Computed values

Formula, Symmetry, Method, Remark, Net magnetic moment [μB per formula unit]
HfZrNiSi₄, Cmcm, GGA-PBE, -, 0.00
HfMnGe, P-62m, r²SCAN, doubtful: two programs disagree under PBEsol, 2.83
BaCu₂S₂, I4₁/amd, r²SCAN, -, 0.00
RuNi3Ag3Al, R3m, optPBE-vdW, another spin order may be lower, 1.82